Simulation summary

| compound | space group | system | theory | net spin magnetisation per cell [μB] | largest local magnetic moment (spin contribution) [μB] |
|---|---|---|---|---|---|
| SrSiO3 | #2 | substitutional Fe on the Si site (FeSi) (site 3 of 3), 1 in 6 | DFT (PBEsol) | 4 | 2.760 |